Cs3VCl6 in P21/c by r2SCAN+U+rVV10 => unit cell volume (Z = 2) 676.8 Å³
F2SSr2 in I4/mmm by r2SCAN+D4 => conventional cell volume (Z = 2) 193.0 Å³
N3Nb2Ti in Immm by PET-OMat-S (machine-learned potential) => volume of the conventional unit cell 126.8 Å³, number of formula units Z 2, volume per atom 10.57 Å³
AsGaIn4Sb4 in Imm2 by LDA => unit cell volume 624.4 Å³, number of formula units Z 2
AuHfIr in F-43m by PBE => cell volume V (Z = 4) 250.6 Å³
Cd2HgS5Zn2 in R3m by MACE-MPA-0 (machine-learned potential) => volume of the unit cell (hexagonal axes) 717.9 Å³, number of formula units Z 3, volume per atom 23.93 Å³
CaOSZn in P63mc by r2SCAN => unit-cell volume 138.0 Å³, number of formula units Z 2, volume per atom 17.25 Å³
La2Pt4AgP3 in P-4m2 by r2SCAN => unit cell volume (Z = 1) 187.0 Å³
RuLiZn2 in Fm-3m by WC => unit-cell volume 208.8 Å³, number of atoms in the cell 16
Bi2Li2Nb2O9 in P-3c1 by HSEsol => cell volume V 408.0 Å³, number of formula units Z 2, volume per atom 13.60 Å³
rock-salt CHf by PBEsol => volume of the conventional unit cell 98.39 Å³, number of atoms in the cell 8
Cu3InO2 in R-3m by PBEsol => volume of the unit cell (hexagonal axes) 277.0 Å³, number of formula units Z 3, volume per atom 15.39 Å³
Ag2CdGeS4 in I-42m by r2SCAN => cell volume V (16 atoms) 368.2 Å³
PaPtSi in P63/mmc by r2SCAN => conventional cell volume (Z = 2) 118.7 Å³
Fe2O6Sb in C2 by r2SCAN+U => conventional cell volume (18 atoms) 192.1 Å³, volume per atom 10.67 Å³
BiI4O12Tl in Cc by r2SCAN+rVV10 => unit cell volume 2314 Å³, number of formula units Z 8
AgSeTe2 in I4/mmm by PBEsol => volume of the conventional unit cell (8 atoms) 197.7 Å³
Cu2O4Zn in I41/amd by revPBE+D3(BJ) => volume of the conventional unit cell 304.2 Å³, number of formula units Z 4, volume per atom 10.86 Å³
wurtzite GaSb in P63mc by SCAN => unit cell volume 114.6 Å³, number of atoms in the cell 4
Pb6Se3SnTe5Zn in Amm2 by AM05 => conventional cell volume 985.4 Å³, number of atoms in the cell 32, volume per atom 30.79 Å³
As2BiO8Sb in Pm by r2SCAN+D4 => unit cell volume (12 atoms) 174.8 Å³
STeZn2 in P-4m2 by PBE+D3(BJ) => unit cell volume (4 atoms) 93.84 Å³
Rb2SmScTe4 in R-3m by r2SCAN+rVV10 => unit cell volume (hexagonal axes) 867.1 Å³, number of formula units Z 3, volume per atom 36.13 Å³
RbNb3O6 in P-62m by PBE => unit cell volume 166.3 Å³, number of formula units Z 1
Hf2WS3Se3 in P3m1 by rVV10 => conventional cell volume (Z = 1) 204.0 Å³
BaSrV4N8 in P-31m by r2SCAN => volume of the conventional unit cell 206.6 Å³, number of atoms in the cell 14, volume per atom 14.76 Å³
AlGaN3Sc in Imm2 by MACE-MPA-0 (machine-learned potential) => cell volume V (Z = 2) 119.8 Å³, volume per atom 9.986 Å³
B9CsH14 in P-1 by r2SCAN => unit cell volume (48 atoms) 484.3 Å³
Al2Ga3InSb6 in Cm by MACE-MPA-0 (machine-learned potential) => volume of the conventional unit cell 740.2 Å³, number of formula units Z 2, volume per atom 30.84 Å³
InBF4 in Pnma by r2SCAN+rVV10 => unit cell volume (24 atoms) 354.0 Å³
AgAuCu2 in P4/mmm by PET-OMAD-S (machine-learned potential) => unit cell volume 56.33 Å³, number of atoms in the cell 4, volume per atom 14.08 Å³
Mg5Y in Cmmm by MACE-MPA-0 (machine-learned potential) => unit cell volume 295.4 Å³, number of atoms in the cell 12, volume per atom 24.62 Å³